Simulation summary

According to HSE06, the barium palladium platinum oxide Ba4Pd2PtO10 (space group P21/c) has a theoretical bandgap of 2.34 eV.
At the HSE06 level, Ca2GdTaO6 (space group Pc) shows a theoretical bandgap of 6.02 eV.
According to HSE06, SrSnAs2 (space group C2/c) has a theoretical bandgap of 1.21 eV.
According to PBEsol+DMFT, intermetallic PdPt2Al (space group P4/mmm) has a theoretical bandgap of 0.00 eV.
According to HSE06, the potassium magnesium fluoride K2Mg3F8 (space group C2/m) has a theoretical bandgap of 8.71 eV.
At the N12-SX level, SrHOI (space group P63mc) (-2% biaxial strain in the (0001) plane) shows a theoretical bandgap of 4.61 eV.
At the LAK level, the calcium silver copper silicide CaAgCuSi2 (space group F222) shows a theoretical bandgap of 0.00 eV.
According to PBEsol0, Fe3AlInSi3 (space group P-1) (remark: doubtful) has a theoretical bandgap of 1.47 eV.
At the r2SCAN level, chalcopyrite SnZnP2 (space group I-42d) shows a theoretical bandgap of 1.25 eV. In the lab, SnZnP2 (I-42d) shows a band gap of 1.45 eV (chalcopyrite, 300 K, direct, undoped).
At the HSE06 level, MgP4Te (space group Pmn21) shows a theoretical bandgap of 0.36 eV.
At the r2SCAN level, the lithium lead copper fluoride Li4PbCu3F12 (space group Im-3) shows a theoretical bandgap of 2.18 eV.
According to HSE06, SnCd2GeAs4(100) (space group I-4) (t_film = 12.0 Å) has a theoretical bandgap of 1.11 eV.
According to r²SCAN+rVV10, Rb2Np2S5 (space group Cmce) has a theoretical bandgap of 0.00 eV.
According to AM05, D019 AlTi3 (shear strain of +5.4% between the [1-100] and [0001] directions) has a theoretical bandgap of 0.00 eV. Measurements on unstrained AlTi3 (P63/mmc) find a band gap of 0 eV (metallic, no gap).
According to r2SCAN, AlGe2Sb (space group I-42d) (under biaxial strain of +1.6% in the (001) plane, other dimensions fixed) has a theoretical bandgap of 0.36 eV.
At the HSE06+D3(BJ) level, Bi2CuKO2S2 (space group P-4m2) shows a theoretical bandgap of 1.90 eV.
According to vdW-DF3-opt1, IrPd2NiSi4 (space group Pm) has a theoretical bandgap of 0.00 eV.
At the r²SCAN+rVV10 level, BiNbSe4 (space group P63/mmc) shows a theoretical bandgap of 0.00 eV.
At the HSE06 level, RbKAgP (space group P21/m) shows a theoretical bandgap of 1.84 eV.
According to HSE06, the barium lanthanum iron oxide BaLaFe4O7 (space group I-4) has a theoretical bandgap of 0.00 eV.
At the HSE06 level, the strontium calcium nitride SrCaN (space group C2/m) shows a theoretical bandgap of 0.00 eV.
According to HSE06, the (110) facet of yttrium tantalum nitride Y4TaN5 (space group I4) (t_film = 10.5 Å) has a theoretical bandgap of 0.00 eV.
According to HSE06, the sodium cerium chloride Na2CeCl5 (space group Cmcm) has a theoretical bandgap of 4.74 eV.
According to r2SCAN, the zirconium rhodium selenide Zr6RhSe2 (space group P-62m) has a theoretical bandgap of 0.00 eV.
At the r2SCAN level, CrCuAl2 (space group P4/mmm) shows a theoretical bandgap of 0.00 eV.
According to HSE06, RbIrF6 (space group R-3m) (on the lattice of KIrF6) has a theoretical bandgap of 1.80 eV.
At the MS0 level, the tin germanide SnGe (space group R-3m) (at 1 gigapascals) shows a theoretical bandgap of 0.00 eV.
At the HSE06 level, C12H12EuNaO12 (space group C2221) shows a theoretical bandgap of 2.29 eV.
At the rev-vdW-DF2 level, ZrW3S7Te (space group P3m1) (under biaxial strain of +1.6% in the (0001) plane, other dimensions fixed) shows a theoretical bandgap of 0.00 eV.
At the r2SCAN level, EuLiP3O9 (space group P-1) shows a theoretical bandgap of 0.85 eV.
According to r²SCAN+D4, TaSe (space group R-3m) has a theoretical bandgap of 0.00 eV.
At the r2SCAN level, intermetallic Au3InSnBi (space group R3) (shear strain of +1.8% between the [11-20] and [1-100] directions) shows a theoretical bandgap of 0.00 eV.